DFT results

## Sr2LaPtO6 (strontium lanthanum platinum oxide) (P2_1/c), at 300 K
r2SCAN results
third-order force as a percentage of the second-order force for classical thermal displacements: 15
percentage contribution of four-phonon processes to the scattering of heat-carrying phonons: 8
tunnelling contribution as a percentage of thermal conductivity: 16

## WMo3Se2S6 (P-6m2), at 600 K
r2SCAN+rVV10 results
third-order force as a percentage of the second-order force for classical thermal displacements: 17
percentage contribution of four-phonon processes to the scattering of heat-carrying phonons: 6
tunnelling contribution as a percentage of thermal conductivity: 0.00

## Na2NpPuN4 (sodium neptunium plutonium nitride) (P2/m), at 600 K
r2SCAN results
third-order force as a percentage of the second-order force for classical thermal displacements: 19
percentage contribution of four-phonon processes to the scattering of heat-carrying phonons: 14
tunnelling contribution as a percentage of thermal conductivity: 13

## Ca1 O1 S1 Zn1 (Cmc2_1), at 600 K
r2SCAN results
third-order force as a percentage of the second-order force for classical thermal displacements: 30
percentage contribution of four-phonon processes to the scattering of heat-carrying phonons: 11
tunnelling contribution as a percentage of thermal conductivity: 7

## Mg2NiNb2O8 (magnesium nickel niobium oxide) (C2/c), at 300 K
r2SCAN+U results
third-order force as a percentage of the second-order force for classical thermal displacements: 14
percentage contribution of four-phonon processes to the scattering of heat-carrying phonons: 6
tunnelling contribution as a percentage of thermal conductivity: 10

## ZrNb3O6 (R-3), at 600 K
r2SCAN results
third-order force as a percentage of the second-order force for classical thermal displacements: 18
percentage contribution of four-phonon processes to the scattering of heat-carrying phonons: 5
tunnelling contribution as a percentage of thermal conductivity: 7

## Ba3CaFe2O9 (barium calcium iron oxide) (P6_3/mmc), at 600 K
r2SCAN+U results
third-order force as a percentage of the second-order force for classical thermal displacements: 22
percentage contribution of four-phonon processes to the scattering of heat-carrying phonons: 16
tunnelling contribution as a percentage of thermal conductivity: 30

## Bi2 I1 O4 Tm1 (P4/mmm), at 600 K
r2SCAN results
third-order force as a percentage of the second-order force for classical thermal displacements: 22
percentage contribution of four-phonon processes to the scattering of heat-carrying phonons: 16
tunnelling contribution as a percentage of thermal conductivity: 13